Formula  Symmetry  Method  Result
cubic HfMo2  #227  vdW-DF-cx  conventional cell volume 421.7 Å³; number of atoms in the cell 24
Ta2Nb2W4BC3  Cm  PBEsol  conventional cell volume 313.8 Å³; number of formula units Z 2; volume per atom 13.08 Å³
Ba2V5As5  I4/m  r2SCAN  conventional cell volume 1104 Å³; number of formula units Z 4
monoclinic Pb2Sn3O8  #12  PBEsol  conventional cell volume (Z = 2) 402.5 Å³
CsCl-type InLa  Pm-3m  optB88-vdW  conventional cell volume 62.04 Å³; number of atoms in the cell 2
LaCo2C2  I4/mmm  r2SCAN  conventional cell volume 121.0 Å³; number of formula units Z 2; volume per atom 12.10 Å³
monoclinic Rb2Fe4O7  #12  r²SCAN+U  conventional cell volume (26 atoms) 343.2 Å³
tetragonal ScMnRh2  #123  r2SCAN  conventional cell volume 60.68 Å³; number of atoms in the cell 4; volume per atom 15.17 Å³
CuMoO4-III  P-1  r2SCAN  conventional cell volume (12 atoms) 133.4 Å³
monoclinic Bi4Se3Te3  #6  MACE-MPA-0+D3(BJ) (machine-learned potential)  conventional cell volume 612.8 Å³; number of formula units Z 2; volume per atom 30.64 Å³
tetragonal Ta2NbC3  #139  PBEsol  conventional cell volume (Z = 2) 131.6 Å³
orthorhombic PbSi2Ge2O9  #40  MACE-MPA-0 (machine-learned potential)  conventional cell volume (Z = 4) 746.7 Å³
rhombohedral Mn2TiSnO6  #146  PBE  conventional cell volume (hexagonal axes, Z = 3) 343.6 Å³; volume per atom 11.45 Å³
rock-salt CsF  Fm-3m  MS2  conventional cell volume 218.2 Å³; number of formula units Z 4
tetragonal Hf4TiPo2  #139  r²SCAN+D4  conventional cell volume (Z = 2) 349.6 Å³
AgCuIn2S4  I-4  MACE-MPA-0 (machine-learned potential)  conventional cell volume 377.1 Å³; number of atoms in the cell 16; volume per atom 23.57 Å³
La3Ac2  R-3m  r²SCAN+rVV10  conventional cell volume (hexagonal axes) 592.0 Å³; number of atoms in the cell 15
trigonal TiTaHfRu3  #156  HSE06  conventional cell volume 93.22 Å³; number of formula units Z 1
orthorhombic GeSi4C5  #44  GFN1-xTB (tight binding)  conventional cell volume 229.2 Å³; number of formula units Z 2
rhombohedral BaCuGe2  #166  PBEsol  conventional cell volume (hexagonal axes) 266.5 Å³; number of formula units Z 3
orthorhombic NbZr2C  #63  PBEsol  conventional cell volume 259.2 Å³; number of formula units Z 4
monoclinic RuNi3Si4  #6  GFN1-xTB (tight binding)  conventional cell volume (8 atoms) 113.2 Å³
orthorhombic BaYCuSe3  #63  r²SCAN+rVV10  conventional cell volume 611.0 Å³; number of atoms in the cell 24
ZnIrBr6  P-3  r2SCAN  conventional cell volume (Z = 3) 638.6 Å³
tetragonal SrIn4  #139  r2SCAN  conventional cell volume 291.8 Å³; number of formula units Z 2
rhombohedral GeSiCSn  #160  PBEsol  conventional cell volume (hexagonal axes, Z = 3) 221.3 Å³; volume per atom 18.44 Å³
MnFe2O4  Cmcm  HSE06  conventional cell volume 280.0 Å³; number of atoms in the cell 28
orthorhombic TiVO4  #65  SevenNet-l3i5 (machine-learned potential)  conventional cell volume (12 atoms) 126.0 Å³
Ti3NbC  Pm-3m  PBEsol  conventional cell volume 73.19 Å³; number of formula units Z 1
ZnSe  -  PBE  conventional cell volume (8 atoms) 188.8 Å³
Ruddlesden–Popper Cs2PbI2Cl2  -  PBE  conventional cell volume 646.9 Å³; number of atoms in the cell 14; volume per atom 46.21 Å³
scheelite-type SrZnF4  -  HSEsol  conventional cell volume 337.9 Å³; number of formula units Z 4; volume per atom 14.08 Å³